Calculations on Mg2SnGeO4 in Cm with DFT-PBEsol yield a mean electron mass of 1.85 m_e.

With DFT-r2SCAN, we obtain for AcIrH4 in C2/c an electrons per atom (filled shells, H 1s) of 1.1 and a band centre from the valence band top (filled shells, H 1s) of -3.55 eV.

With DFT-r2SCAN, we obtain for Bi2Ta3S6 in P63/mcm a colour CIELAB (L*) of 64, a colour CIELAB (a*) of 5, a colour CIELAB (b*) of -2 and a colour CIELAB (C*) of 5.

With the RPA on formation and cohesion (on r2SCAN's orbitals), we obtain for Co2FeGa in Fm-3m a cohesive energy by the RPA of 4.09 eV per atom.

With DFT-r2SCAN, we obtain for FeGa in Pm-3m (remark: doubtful) a density of 8.240 g/cm³.

Calculations on In3GaBi in P21/m with r2SCAN+rVV10 yield a quadrupole coupling size (Bi) of 151 MHz and a highest NQR line (Bi) of 23.3 MHz.

With r2SCAN, quasi-harmonic to first order, we obtain for Ge3N4 in P-43m a mean linear thermal expansion at 300 K by r2SCAN of 2.9 10⁻⁶/K, a mean linear thermal expansion from 300 to 1000 K by r2SCAN of 4.5 10⁻⁶/K, a mean Grüneisen parameter at 300 K by r2SCAN of 0.64 and a thermal pressure coefficient at 300 K by r2SCAN of 1.49 MPa/K.

With r2SCAN+rVV10, we obtain for a cubic ThN(100)/monoclinic GdNbO4(110) junction (remark: this method failed a lab check: work of separation) a work of separation of 1.14 J/m².

With DFT-r2SCAN, we obtain for ScHfCu2 in Fm-3m an interband ε2 (0.5 eV) of 72, an interband ε2 (0.75 eV) of 37, an interband ε2 (1 eV) of 23, an interband ε2 (1.25 eV) of 16, an interband ε2 (1.5 eV) of 15 and an interband ε2 (2 eV) of 9.4.

With MGGAC, we obtain for ZrTeS4 in P2/m (+5.4% shear strain between [100] and [010]) a calculated band gap of 1.4 eV.

Calculations on amorphous Si71B20Al9 oxynitride with 20% N with r2SCAN+rVV10 (remark: a learned potential made the glass) yield a density of 2.340 g/cm³, a Young's modulus of 86.150 GPa, a mean coordination of the cations of 3.783, a mean bond length of 1.624 Å and a formation energy of -2.447 eV/atom.

With r2SCAN+U, we obtain for Sr2VF6 in P21/c a net moment of 0.3 μB/atom.

With DFT-r2SCAN, we obtain for K3CuF6 (tripotassium hexafluorocuprate) in P21/c a largest spin moment within a sphere of 1.22 μB and a best other order less best altermagnet of -0.6 meV per magnetic atom.

With SCAN+rVV10, we obtain for BaRu2S4O2 in C2 a volume of 20 Å³/atom.

Calculations on holes in Ba3In2O5F2 in I4/mmm with r2SCAN + SOC yield a Seebeck coefficient at 600 K (doping 1e+18 per cm³) of 629 μV/K, a Seebeck coefficient at 600 K (doping 1e+19 per cm³) of 431 μV/K, a Seebeck coefficient at 600 K (doping 1e+20 per cm³) of 233 μV/K and a Seebeck coefficient at 600 K (doping 1e+21 per cm³) of 56 μV/K.

With DFT-r2SCAN, we obtain for the (031) surface plane of RbLi6(BO3)2F in Pnma (terminated by 2 Li over Rb) a surface energy of 0.7 J/m2.

Calculations on Rh3PdB2 in Pm with DFT-r2SCAN yield a mean Bader basin volume (Rh) of 15.0 Å³, a mean Bader basin volume (Pd) of 15.0 Å³ and a mean Bader basin volume (B) of 6.3 Å³.

Calculations on ScGeTaO6 in P42nm with DFT-r2SCAN (remark: signs depend on the cell's orientation) yield a piezoelectric strain coefficient (d15) of 6.5 pC/N, a piezoelectric strain coefficient (d31) of 1.5 pC/N and a piezoelectric strain coefficient (d33) of -0.4 pC/N.

Calculations on dilute O replacing N in Ta4C3N in Pm-3m with DFT-r2SCAN yield a heat of solution at saturation of 1.11 eV and a change of volume of 1.9 Å³ per solute atom.

With SevenNet-l3i5 (machine-learned potential), we obtain for Nb2WAl3 in R-3m a lowest optical phonon at the zone centre (negative if imaginary) of 85.89 cm⁻¹.

Calculations on Y3Pd2Sn3 in Cmcm with DFT-r2SCAN yield a field gradient Vzz (Pd) of 4.66 ×10²¹ V/m², a field gradient's asymmetry (Pd) of 0.12, a quadrupole coupling size (Pd) of 74.3 MHz and a highest NQR line (Pd) of 22.2 MHz.

With r2SCAN with HSE06 band edges, we obtain for a vacant Ba site in KBaYSi2O7 in P21/c (remark: further charges may be stable) a zero phonon line (electron capture at charge -1) of 4.77 eV, a relaxation energy (electron capture at charge -1) of 1.40 eV, a mean phonon energy (electron capture at charge -1) of 66 meV, a lower bound on the Huang Rhys factor (electron capture at charge -1) of 21.2, a classical barrier to nonradiative capture (electron capture at charge -1) of 2.04 eV and an emission peak if radiative (electron capture at charge -1) of 3.37 eV.

With DFT-r2SCAN, we obtain for BaAg8As4 in I4/m an interband ε2 (3 eV) of 13 and an interband ε2 (5 eV) of 7.9.

With r2SCAN+SOC, we obtain for HfPd6Cd in P4/mmm a volume of 16 Å³/atom.

Calculations on Ca2SnF8 in C2/m (applied [010]–[001] shear of +2.25%) with DFT-r2SCAN (remark: without LO-TO splitting) yield a top optical phonon of 626 cm-1.

Calculations on Zn4InGa in F-43m with DFT-r2SCAN yield an absorption of a small sphere in water (400 to 700 nm) of 2.7 μm²/μm³ and an absorption of a small sphere in water (700 to 1350 nm) of 0.59 μm²/μm³.

With rev-vdW-DF2, we obtain for Bi replacing Si in wurtz-stannite MgCu2SiSe4 (1 of 4 replaced) (remark: doubtful: it includes the strain energy of another functional's geometry) a substitution energy of 1.4 eV.

Calculations on Cmcm NiB(110) on Pmc21 AlInN2(100) [wurtzite (11-20)] with r2SCAN+rVV10 (remark: this method failed a lab check: work of separation) yield a work of separation of 2.05 J/m².

Calculations on PaHTeSe in R3m with r2SCAN+rVV10 yield a volume of 23 Å³/atom.

With optB86b-vdW, we obtain for SeI3 in C2/m a density of 4.81 g/cm³ and an energy above competing phases of -2 meV/atom.

Calculations on HfTi2O5 in Cc with r2SCAN+U yield a largest atomic moment of 0.64 μB, a magnetisation of 0.00 T and a lead of parallel spins over the best other order of -11 meV per magnetic atom.

With r2SCAN+U, we obtain for V3(PO4)2 (vanadium(II) phosphate) in P4332 a bulk modulus of 145 GPa.